Calculated properties

We ran PBEsol on ZrNbPd12Sb2 [I4/mmm, #139] (-0.8% [100] uniaxial strain) and found that its DOS within ~0.4 eV of EF is 0.497 states/eV per atom, its strain energy is 0.404 meV atom⁻¹ and its uniaxial stress σ (positive in tension) is -1.014 GPa.

We ran LDA on Pd6CuAu2Zn3 [Cmmm, #65] and found that its DOS within ~0.4 eV of EF is 0.307 states/eV per atom.

When Cu4Ni2Sn3Sb3 [R32] (+3% biaxial strain in the (11-20) plane) is calculated with LDA, the DOS within ~0.4 eV of EF is 0.407 states/eV per atom and the mean in-plane stress (negative in compression) is 4.160 GPa.

We ran PBEsol on substitutional Ga on the Si site (next to 6 Pt and 3 Ti) in Ti3Pt4Si4 [C2/m, #12] (1 out of 12) and found that its DOS within ~0.4 eV of EF is 0.550 states/eV per atom.